Simulation summary

La3SbI3 (I4132) by r2SCAN+rVV10 => plasma energy ħω_p 1.53 eV, Fermi velocity vF (rms) 2.25 ×10⁵ m/s, ρλ 53.5 ×10⁻¹⁶ Ω m²